{"compound": "La2Ir3Ni", "space_group": "R-3m", "method": "DFT (r2SCAN)", "conventional cell volume (hexagonal axes) [Å³]": 330.0, "number of atoms in the cell": 18}
{"compound": "rock salt NaF", "method": "DFT-PBEsol", "unit cell volume (8 atoms) [Å³]": 99.20, "volume per atom [Å³]": 12.40}
{"compound": "Nb3VC2As2", "space_group": "P3m1", "method": "DFT (r2SCAN)", "cell volume V (Z = 1) [Å³]": 109.8}
{"compound": "HgS", "space_group": "P3121", "method": "PET-OMAD-S (machine-learned potential)", "conventional cell volume [Å³]": 122.3, "number of atoms in the cell": 6}
{"compound": "LuF3", "space_group": "P-3m1", "method": "DFT-PBEsol", "unit-cell volume (Z = 1) [Å³]": 55.31, "volume per atom [Å³]": 13.83}
{"compound": "CsCl-type CsI", "space_group": "Pm-3m", "method": "BEEF-vdW", "unit-cell volume [Å³]": 105.9, "number of atoms in the cell": 2, "volume per atom [Å³]": 52.93}
{"compound": "Al2NP", "space_group": "P3m1", "method": "DFT-PBE", "cell volume V [Å³]": 61.09, "number of atoms in the cell": 4}
{"compound": "B4NPAs2", "space_group": "P-4m2", "method": "DFT-PBEsol", "unit cell volume (8 atoms) [Å³]": 87.76}
{"compound": "ScGa5As", "space_group": "P2/m", "method": "DFT (r2SCAN)", "unit-cell volume [Å³]": 1382, "number of atoms in the cell": 70}
{"compound": "Ca3GaN3", "space_group": "P4/mmm", "method": "DFT-PBEsol", "volume of the unit cell (Z = 1) [Å³]": 110.4}
{"compound": "BaCaAsF", "space_group": "P4/nmm", "method": "hybrid DFT (HSE06)", "unit-cell volume (Z = 2) [Å³]": 216.1}
{"compound": "Sb2S3", "space_group": "R-3m", "method": "rVV10", "unit-cell volume (hexagonal axes, Z = 3) [Å³]": 376.4}
{"compound": "Cs6OBr4", "space_group": "R-3c", "method": "DFT (r2SCAN)", "unit cell volume (hexagonal axes) [Å³]": 2879, "number of atoms in the cell": 66}
{"compound": "SrZn5", "space_group": "P6/mmm", "method": "DFT (r2SCAN)", "volume of the conventional unit cell (6 atoms) [Å³]": 116.4}
{"compound": "HfTa2C3", "space_group": "P-3m1", "method": "DFT (r2SCAN)", "unit-cell volume (6 atoms) [Å³]": 69.15, "volume per atom [Å³]": 11.53}
{"compound": "Ta2NbCo9", "space_group": "P4/mmm", "method": "MACE-MPA-0 (machine-learned potential)", "volume of the conventional unit cell (Z = 1) [Å³]": 146.2}
{"compound": "Mg3TeSe2", "space_group": "Immm", "method": "DFT-PBEsol", "unit cell volume (12 atoms) [Å³]": 265.0}
{"compound": "Pd2Cd3", "space_group": "P-3m1", "method": "DFT-PBEsol", "unit-cell volume [Å³]": 95.70, "number of formula units Z": 1}
{"compound": "Cu3Si2Bi3", "space_group": "Pm", "method": "r2SCAN+rVV10", "cell volume [Å³]": 1028, "number of formula units Z": 6}
{"compound": "YGaSc3InN6", "space_group": "Cm", "method": "PET-OMAD-S (machine-learned potential)", "conventional cell volume (Z = 2) [Å³]": 280.9}
{"compound": "NpB2O6", "space_group": "C2", "method": "r2SCAN+rVV10", "volume of the unit cell (18 atoms) [Å³]": 224.1}
{"compound": "Sr2In4Ga3Al", "space_group": "P-4m2", "method": "DFT (r2SCAN)", "cell volume (10 atoms) [Å³]": 250.8, "volume per atom [Å³]": 25.08}
{"compound": "AuIn5", "space_group": "P4/mmm", "method": "PET-OMAD-S (machine-learned potential)", "cell volume [Å³]": 142.7, "number of formula units Z": 1, "volume per atom [Å³]": 23.79}
{"compound": "LaCuAuGe2", "space_group": "I-4m2", "method": "DFT (r2SCAN)", "conventional cell volume [Å³]": 195.3, "number of atoms in the cell": 10}